Calculated properties

1. S_Ge or S_Si at the interface between Si and the Si0.75Ge0.25(001) substrate, impurity sheet density 0.83×10¹⁴ cm⁻²: r²SCAN (remark: the alloy is an ordered stand-in) segregation energy E_seg from the Si0.75Ge0.25 interior 0.02 eV, segregation energy from bulk Si -0.06 eV
2. Na2MgZrSe4 (space group No. 10): vdW-DF-cx calculated energy band gap 0.7 eV
3. Cs2CuBr4 (space group No. 62): r²SCAN+U+rVV10 calculated smallest direct gap 0.79 eV
4. Rb3TlCr2O8 (space group No. 164): r²SCAN basal-plane hole effective mass 3.8 m_0
5. Fd-3m MgCu2 (100) grown on P42/nmc ZrO2 (001): r²SCAN+rVV10 minimum distance across the interface d_min 1.99 Å, interface dipole Δ -0.362 eV
6. LaVS4 (space group No. 142): r²SCAN+rVV10 ρ 3.48 g cm⁻³, decomposition energy ΔEd (compound minus competing phases) 64 meV per atom, cohesive energy Ec 5.14 eV/atom
7. Cu2Cr3HfS8 (space group No. 53): r²SCAN atomic volume 18 Å³ per atom
8. Cu3TaTe2S2 (space group No. 35): r²SCAN specific heat capacity at constant volume cV (T = 298 K) 0.270 J/(g K)
9. Ga2SnSe4 (space group Cccm), holes: HSE06+SOC peak relaxation-time-normalized power factor at 300 K 7.3 ×10¹⁰ W/(m K² s), peak relaxation-time-normalized power factor at 600 K 20 ×10¹⁰ W/(m K² s), peak relaxation-time-normalized power factor at 900 K 29 ×10¹⁰ W/(m K² s)
10. Sr3CoNb2O9 (space group No. 12), (201) surface, outermost layer Sr3O3, subsurface CoNb2O6 and, on the other side, outermost layer CoNb2O6, subsurface Sr3O3: r²SCAN+U mean surface excess energy per unit area 1.20 J m⁻², energy of filled surface states above the top of the valence band 0.13 eV, directionally averaged mean tensile surface stress f 1.7 N/m
11. YCo2Al5 (space group No. 71): r²SCAN orbital-resolved DOS at EF for Y 4d (eV⁻¹ per Y atom) 0.48, orbital-resolved DOS at EF for Co 3d (eV⁻¹ per Co atom) 0.98, orbital-resolved DOS at EF for Al 3p (eV⁻¹ per Al atom) 0.30
12. Pd2InGa2 (space group No. 164): r²SCAN unscreened intraband plasma energy 5.67 eV, lowest of the three principal unscreened plasma energies 5.19 eV, energy of the lowest plasmon mode 12.95 eV, fraction of incident sunlight absorbed by an opaque specimen 40 %, visible transmittance T_vis at a film thickness of 10 nm 19 %, hyperbolic bandwidth 0.00 eV
13. Ba2AgIn2O6 (space group No. 12): LAK calculated energy band gap 0.0 eV
14. Sr2MnO4 (space group I4/mmm), (110) surface, ending in half a plane of O over Sr2MnO2, from the bulk band edges: HSE06 surface IP 6.6 eV
15. Fm-3m Al (111) grown on P63/mmc BaAgSb (0001): r²SCAN+rVV10 (remark: this method failed a lab check: work of separation) W_sep 0.604 J m⁻²
16. CaSnSb (space group No. 63): r²SCAN+rVV10 electronic density of states at the Fermi level N(EF) 0.43 per eV per atom
17. HgBeSe2 (space group I-42d), Se on Hg's site: r²SCAN with HSE06 band edges (remark: further charges may be stable) (+/2+) level relative to the valence band maximum 0.11 eV, (+/2+) level's depth below the conduction band minimum 1.75 eV, (0/+) level relative to the valence band maximum 0.47 eV, (0/+) level's depth below the conduction band minimum 1.39 eV, (2−/0) level relative to the valence band maximum 1.55 eV, (2−/0) level's depth below the conduction band minimum 0.30 eV
18. LuY7O12 (space group No. 24), T/K = 300: r²SCAN intragrain lattice thermal conductivity along a for a grain size of 100 nm 5.0 W m⁻¹ K⁻¹, intragranular κ_lat along the b axis (grain size 100 nm) 5.0 W m⁻¹ K⁻¹, lattice thermal conductivity κL of an individual 100 nm crystallite along the c axis 4.8 W m⁻¹ K⁻¹
19. LaSeS (space group P21/c): r²SCAN shifted to the HSE06 gap calculated absorption threshold measured from the band-gap energy 1.45 eV, direct absorption onset at α = 10 μm⁻¹ 1.82 eV
20. BaScCuSe3 (space group No. 11): r²SCAN directional harmonic mean hole mass ⟨1/mh*⟩⁻¹ 0.732 m_0
21. MgTeO3 (space group No. 62): r²SCAN shear elastic modulus 63.4 GPa, Young's modulus 155 GPa, Poisson ratio 0.22, ρ 5.47 g cm⁻³, bulk modulus under hydrostatic loading 93.6 GPa, elastic anisotropy index Aᵁ 0.27
22. ordered BiSbS1.5Te1.5 (space group No. 166): LDA softest optical mode frequency at q = 0 (negative if unstable) 22.55 cm^-1
23. Cu3WO6 (space group No. 205): r²SCAN single-axis rms displacement u_rms (Cu, 0 K) 0.047 Å, single-axis rms displacement u_rms (W, 0 K) 0.028 Å, single-axis rms displacement u_rms (O, 0 K) 0.055 Å
24. Y2CuGe4O12 (space group No. 2): r²SCAN enthalpy of formation -2.3 eV/atom